Simulation summary

compound, symmetry, theory, remark, result, measured
monoclinic InTcI6, "C2/m, no. 12", r²SCAN+rVV10, -, ΔE_hull 49 meV atom⁻¹; E_coh 2.61 eV per atom; mass per unit volume 5.25 g/cm³; E_form (SOC) -0.347 eV per atom, -
orthorhombic HfS3, "Cmcm, no. 63", r²SCAN+rVV10, -, ΔE_hull 8 meV atom⁻¹; E_coh 5.36 eV per atom; mass per unit volume 5.47 g/cm³; E_form (SOC) -1.382 eV per atom, HfS3 (P21/m): density 5.7 g/cm³
monoclinic Nd2Ti4O11, "C2/c, no. 15", DFT (r2SCAN), 4f levels left out, ΔE_hull 0.0 meV atom⁻¹; mass per unit volume 5.22 g/cm³, -
monoclinic Na2Cu(CO3)(SO4), "P2_1/m, no. 11", r²SCAN+U, -, ΔE_hull 35 meV atom⁻¹; mass per unit volume 2.88 g/cm³, -
rhombohedral Ni5O8, "R-3m, no. 166", r²SCAN+U, -, ΔE_hull 59 meV atom⁻¹; mass per unit volume 5.25 g/cm³, -
cubic Y3In5O12, "Ia-3d, no. 230", DFT (r2SCAN), -, ΔE_hull 105 meV atom⁻¹; E_coh 5.43 eV per atom; mass per unit volume 6.24 g/cm³, -
tetragonal Sr5PoSe4, "I4/m, no. 87", r²SCAN+rVV10, -, ΔE_hull 31 meV atom⁻¹; E_coh 4.53 eV per atom; mass per unit volume 4.96 g/cm³; E_form (SOC) -2.209 eV per atom, -
rhombohedral Na3LiPb3O8, "R-3m, no. 166", DFT (r2SCAN), -, ΔE_hull 60 meV atom⁻¹; E_coh 3.75 eV per atom; mass per unit volume 6.80 g/cm³; E_form (SOC) -1.299 eV per atom, -
monoclinic Ba2PdTeO6, "C2/m, no. 12", DFT (r2SCAN), -, ΔE_hull 62 meV atom⁻¹; E_coh 4.64 eV per atom; mass per unit volume 6.71 g/cm³; E_form (SOC) -1.887 eV per atom, -
monoclinic Sr3CuTa2O9, "C2/m, no. 12", DFT (r2SCAN), -, ΔE_hull 17 meV atom⁻¹; E_coh 6.34 eV per atom; mass per unit volume 7.16 g/cm³; E_form (SOC) -2.955 eV per atom, -
hexagonal Fe3(BO3)F3, "P6_3/m, no. 176", r²SCAN+U, -, ΔE_hull 0.0 meV atom⁻¹; mass per unit volume 4.12 g/cm³, -
trigonal CsNaTcCl6, "P-31c, no. 163", r²SCAN+rVV10, -, ΔE_hull 74 meV atom⁻¹; E_coh 3.44 eV per atom; mass per unit volume 2.64 g/cm³, -
trigonal KCaRuCl6, "P-31c, no. 163", r²SCAN+rVV10, -, ΔE_hull 50 meV atom⁻¹; E_coh 3.75 eV per atom; mass per unit volume 2.60 g/cm³, -
Mg2NbIr, F-43m, DFT (r2SCAN), -, ΔE_hull 63 meV atom⁻¹; E_coh 4.58 eV per atom; mass per unit volume 8.47 g/cm³; E_form (SOC) -0.332 eV per atom, -
cubic CsBC3ClF9, "P2_13, no. 198", DFT (r2SCAN), -, ΔE_hull 345 meV atom⁻¹; E_coh 4.41 eV per atom; mass per unit volume 2.81 g/cm³, -
orthorhombic RbSeH·H2O, "Cmc2_1, no. 36", r²SCAN+rVV10, -, ΔE_hull 25 meV atom⁻¹; E_coh 3.16 eV per atom; mass per unit volume 2.94 g/cm³, -
orthorhombic In2Mo3O12, -, DFT (r2SCAN), -, ΔE_hull 0.0 meV atom⁻¹; E_coh 5.32 eV per atom; mass per unit volume 3.74 g/cm³, -
monoclinic C7H11ClN2OS, "C2, no. 5", r²SCAN+rVV10, -, ΔE_hull 208 meV atom⁻¹; E_coh 4.42 eV per atom; mass per unit volume 1.48 g/cm³, -
monoclinic K3PuSb2Se6, "C2/m, no. 12", r²SCAN+rVV10, -, ΔE_hull 15 meV atom⁻¹; E_coh 3.50 eV per atom; mass per unit volume 5.10 g/cm³; E_form (SOC) -1.127 eV per atom, -
rhombohedral Ag2PbCdCl6, "R-3, no. 148", r²SCAN+rVV10, -, ΔE_hull 45 meV atom⁻¹; E_coh 2.96 eV per atom; mass per unit volume 4.76 g/cm³; E_form (SOC) -1.058 eV per atom, -
monoclinic SrSnBr4, "P2/m, no. 10", r²SCAN+rVV10, -, ΔE_hull 56 meV atom⁻¹; E_coh 3.46 eV per atom; mass per unit volume 4.14 g/cm³; E_form (SOC) -1.564 eV per atom, -
LaB2O4Br, P-1, DFT (r2SCAN), -, ΔE_hull 0.0 meV atom⁻¹; E_coh 6.50 eV per atom; mass per unit volume 4.46 g/cm³, -
triclinic C16H22F4I2N2, "P-1, no. 2", r²SCAN+rVV10, -, ΔE_hull 241 meV atom⁻¹; E_coh 4.41 eV per atom; mass per unit volume 2.14 g/cm³; E_form (SOC) -0.257 eV per atom, -
monoclinic CaSbF5, "C2/c, no. 15", DFT (r2SCAN), -, ΔE_hull 164 meV atom⁻¹; E_coh 4.36 eV per atom; mass per unit volume 3.43 g/cm³; E_form (SOC) -3.065 eV per atom, -
LiCaBiCl6, P-31c, r²SCAN+rVV10, -, ΔE_hull 32 meV atom⁻¹; E_coh 3.51 eV per atom; mass per unit volume 3.36 g/cm³; E_form (SOC) -1.873 eV per atom, -
TlScS2, P63/mmc, DFT (r2SCAN), -, ΔE_hull 0.0 meV atom⁻¹; E_coh 4.60 eV per atom; mass per unit volume 5.61 g/cm³; E_form (SOC) -1.556 eV per atom, -
cubic Cs2KCrH6, "Fm-3m, no. 225", DFT (r2SCAN), -, ΔE_hull 0.0 meV atom⁻¹; E_coh 2.27 eV per atom; mass per unit volume 3.39 g/cm³, -
rhombohedral Cs4Mg3CdF12, "R-3m, no. 166", DFT (r2SCAN), -, ΔE_hull 0.0 meV atom⁻¹; E_coh 4.29 eV per atom; mass per unit volume 4.72 g/cm³, -
Mg6Pb2Ge, Immm, DFT (r2SCAN), -, ΔE_hull 12 meV atom⁻¹; E_coh 2.42 eV per atom; mass per unit volume 4.71 g/cm³; E_form (SOC) -0.233 eV per atom, -
SnS2, R-3m, r²SCAN+rVV10, -, ΔE_hull 0.0 meV atom⁻¹; E_coh 3.73 eV per atom; mass per unit volume 4.38 g/cm³; E_form (SOC) -0.516 eV per atom, "SnS2 (P-3m1): cohesive energy 3.49 eV per atom (heats of formation), formation enthalpy -167 kJ/mol (298 K); SnS2 (berndtite, P-3m1): density 4.5 g/cm³ (synthetic)"
triclinic C9H10ClNO, "P-1, no. 2", r²SCAN+rVV10, -, ΔE_hull 232 meV atom⁻¹; E_coh 4.79 eV per atom; mass per unit volume 1.48 g/cm³, -
Rb7O2BrCl2, Imm2, r²SCAN+rVV10, -, ΔE_hull 78 meV atom⁻¹; E_coh 2.89 eV per atom; mass per unit volume 3.20 g/cm³, -